Calculated properties

## monoclinic Tl₅BrF₄ in C2/m, No. 12
r2SCAN+rVV10 results
electron mass (along b): 0.27 m_e
electron mass (at 14° from [101]): 0.29 m_e
electron mass (along [10−1]): 0.46 m_e

## monoclinic K₂NaYBr₆ in P2₁/c, No. 14
r2SCAN+rVV10 results
electron mass (along b): 6.9 m_e
electron mass (at 12° from the normal to the ab plane): 11 m_e
electron mass (at 12° from a): 13 m_e

## orthorhombic Bi₂PaMoO₈ in Cmmm, No. 65
r2SCAN meta-GGA results
electron mass (along a): 0.43 m_e
electron mass (along c): 0.88 m_e
electron mass (along b): 1.4 m_e

## triclinic Tl₂SrUBr₈ in P-1, No. 2
r2SCAN+U results
electron mass (at 3° from b): 19 m_e

## orthorhombic Y₄CrOS₆ in Pmn2₁, No. 31
r2SCAN meta-GGA results
electron mass (along c): 2.2 m_e
electron mass (along a): 5.4 m_e
electron mass (along b): 26 m_e

## trigonal NaMn(SCN)₃·3H₂O in P-3, No. 147
r2SCAN+rVV10 results
electron mass (in the ab plane): 16 m_e
electron mass (along c): 20 m_e

## KY(SeO4)2 in C2/m
r2SCAN meta-GGA results
electron mass (along b): 0.55 m_e
electron mass (at 11° from a): 0.69 m_e
electron mass (at 11° from the normal to the ab plane): 0.78 m_e

## orthorhombic PbPa₂MoO₈ in Cmmm, No. 65
r2SCAN meta-GGA results
electron mass (along c): 1.8 m_e
electron mass (along a): 9.4 m_e
electron mass (along b): 26 m_e

## monoclinic SrPTe₃ in P2₁/c, No. 14
r2SCAN+rVV10 results
electron mass (at 23° from the normal to the bc plane): 0.59 m_e
electron mass (along b): 0.60 m_e
electron mass (at 3° from [10−1]): 1.4 m_e

## monoclinic Rb₂LaNpTe₄ in P2/m, No. 10
r2SCAN+rVV10 results
electron mass (at 2° from a): 0.54 m_e
electron mass (along b): 0.64 m_e
electron mass (at 2° from the normal to the ab plane): 0.77 m_e

## monoclinic Ba₂LaRuO₆ in C2/m, No. 12
r2SCAN meta-GGA results
electron mass (along b): 0.71 m_e
electron mass (along c): 0.79 m_e

## monoclinic SrCuPaS₄ in P2₁/m, No. 11
r2SCAN meta-GGA results
electron mass (at 5° from c): 7.2 m_e
electron mass (at 5° from the normal to the bc plane): 13 m_e
electron mass (along b): 26 m_e